Simulation summary

Crystal  Symmetry  Theory  Remark  Computed E<sub>gap</sub> [eV]  experiment
silicon  Imma, No. 74  TASK  -  1.34  Si (diamond, Fd-3m): band gap 1.11 eV (298 K)
Dy6MoO12  R-3  r2SCAN+rVV10  4f levels left out  2.52  -